Calculated properties

According to r²SCAN+rVV10, La2Lu2SiGeO (space group #107) has a volume of the conventional unit cell of 321.2 Å³ and a number of formula units Z of 2.

At the DFT-PBEsol level, 2H-aluminium phosphide shows a volume of the conventional unit cell (4 atoms) of 81.88 Å³.